Formula; Symmetry; Case; Theory; Remark; Result
hexagonal Rh6LaGe3As; P-6m2; Zn substituting for Ge, 1 in every 9 substituted; r2SCAN+SOC; doubtful: it includes the strain energy of another functional's geometry; substitution energy 0.91 eV
monoclinic Au6Ag3Pd2; C2/m; -; DFT (r2SCAN); -; bulk modulus B0 143 GPa
cubic NiIrZrCd; F-43m; -; r2SCAN-L; -; "density of electronic states g(E) within roughly 0.2 eV on either side of the Fermi level 0.652 states/eV per atom; average Fermi velocity 4.300 10⁵ m/s"
rhombohedral SnPbAg2Cl6; R3; -; r2SCAN+rVV10; -; me* 1.60 mₑ
LiUSiO5; C2/c; -; r2SCAN+U shifted to the HSE06 gap; -; "photon energy hν at the 1 per micron onset of direct absorption 5.19 eV; calculated absorption threshold measured from the band-gap energy 1.20 eV; photon energy hν at the 10 per micron onset of direct absorption 5.38 eV; 589 nm absorption coefficient due to k-conserving transitions 0.00 per μm; ideal solar cell efficiency η (thickness L = 0.5 μm, direct absorption) 0.0 %"
Zr2Ti3In3; Immm; -; DFT (r2SCAN); -; "maximum spin-wave velocity 36 km s⁻¹; velocity of the slowest spin waves 21 km s⁻¹"
monoclinic Cd2Na2O3; P21/c; -; DFT (r2SCAN); -; "n-type DOS effective mass 0.24 mₑ; NC (300 K) 2.9e+18 cm^-3; splitting between the lowest and second-lowest conduction bands 3.45 eV; valence-band hole effective mass 0.92 mₑ; effective hole mass for density of states calculations 1.2 mₑ; effective valence band density of states (300 K) 3.1e+19 cm^-3"
orthorhombic Al2BeO4; Pnma; (121) surface plane; DFT (r2SCAN); -; surface ionization potential (IP) 7.18 eV
C13H15NO5; P-1; -; r2SCAN+rVV10; -; "ΔE_hull 321 meV per atom; energy of cohesion 4.75 eV/atom; density 1.55 g cm⁻³"
tetragonal ZnGeAs2; P-4m2; p-type carriers; r2SCAN+SOC; The undoped crystal's own electrons and holes change the coefficient by 10 μV/K or more up to 10²⁰ per cm³ at 300 K, up to 10²⁰ at 600 K and up to 10²⁰ at 900 K, and the second set's often at heavier doping and lower temperature too. Those values, of which some even have their sign reversed, hang on the overlap, and on giving electrons and holes the same relaxation time. r2SCAN can close a real gap; "maximum power factor divided by relaxation time at 300 K 7.6 ×10¹⁰ W/(m K² s); maximum power factor divided by relaxation time at 600 K 29 ×10¹⁰ W/(m K² s); maximum power factor divided by relaxation time at 900 K 60 ×10¹⁰ W/(m K² s)"
orthorhombic Hf5Ge2Sb2; Cmce; -; DFT (r2SCAN); -; E_form -0.69 eV/atom
monoclinic CrCsBr3; C2/c; -; r2SCAN+U+rVV10; -; "mean-field critical temperature 114 K; Curie–Weiss temperature -120 K; spin wave (SW) bandwidth WSW 14 meV; maximum spin-wave velocity 7.0 km s⁻¹"
cubic La6Sb4O12Te3; Fd-3m; at a temperature of 300 K; DFT (r2SCAN); -; "κL 2.5 W/m·K; isotopically pure κph 2.6 W/m·K; phonon thermal conductivity κph in grains of size 100 nm 1.5 W/m·K; thermal diffusivity of the lattice 1.4 mm²/s; isochoric heat capacity Cv 1.84 MJ/(m³ K); anharmonic linewidth/frequency (heat-capacity-weighted, %) 2.4"
triclinic AuPdF6; P-1; at a temperature of 300 K; r2SCAN+rVV10; -; "median heat-carrier speed in the most thermally conductive direction 1.7 km s⁻¹; median relaxation time τ of the heat carriers in the direction of maximum thermal conductivity 4.1 ps"
rhombohedral Ir2RhTi4; R-3m; -; DFT (r2SCAN); -; "imaginary part of the interband dielectric function at 3 eV 23; imaginary part of the interband dielectric function at 5 eV 13"
orthorhombic FrHPo; Amm2; -; r2SCAN+rVV10; -; "ħω_p 3.72 eV; rms band velocity at the Fermi level 6.30 ×10⁵ m/s; ρ·λ 40.8 ×10⁻¹⁶ Ω m²; ωp,min 0.41 eV; Drude plasma energy (maximum over directions) 6.41 eV; ρλ product along the best axis 14.9 ×10⁻¹⁶ Ω m²"
orthorhombic ZnBa2P2; Ibam; -; r2SCAN+rVV10; -; specific heat at constant volume at 298 K 0.295 J/(g K)
TiRh4Pt; F-43m; -; DFT-PBEsol; -; E_form -0.08 eV/atom
orthorhombic PdDyGe; Pmmn; -; DFT (r2SCAN); -; "Dy 5d orbital occupancy per atom 2.1; mean energy of the filled dysprosium 5d states measured from the Fermi level -2.77 eV; Pd 4d orbital occupancy per atom 9.2; mean energy of the filled palladium 4d states measured from the Fermi level -3.59 eV; Ge 4s orbital occupancy per atom 1.3; mean energy of the filled germanium 4s states measured from the Fermi level -8.97 eV"
tetragonal Ir4Rh4Fe; I4/mmm; -; DFT (r2SCAN); -; "imaginary part of the interband dielectric function at 3 eV 17; imaginary part of the interband dielectric function at 5 eV 5.3"
Na6BeS4; P63mc; -; DFT (r2SCAN); -; "S 3p orbital occupancy per atom 5.2; centre of gravity of the occupied S 3p states with respect to the top of the valence band -1.17 eV"
amorphous Hf18.18Si18.18N18.18O45.45 (at.%); -; interstitial O; hybrid DFT (HSE06); "this method failed its lab check in oxides; a learned potential made the glass"; "std. dev. of the +1/0 charge transition level (above VBM, over sites) 0.30 eV; std. dev. of the 0/-1 charge transition level (above VBM, over sites) 0.61 eV; std. dev. of the -1/-2 charge transition level (above VBM, over sites) 0.19 eV; std. dev. of the 0/-2 charge transition level (above VBM, over sites) 0.37 eV"
tetragonal BeZn4S5; I-4m2; -; DFT (r2SCAN); -; "ion-clamped dielectric constant 5.34; vibrational part of the static dielectric constant 3.05; refr. index 2.31; refractive index anisotropy (Δn) 0.013; reflectivity below the band gap 0.157; αel 26.1 Å³ per formula unit"
rock-salt MgSe; Fm-3m; Cu substituting for Mg; hybrid DFT (HSE06); further charges may be stable; "transition level ε(1−/0) measured from the VBM 0.94 eV; transition level ε(1−/0) measured down from the CBM 1.72 eV"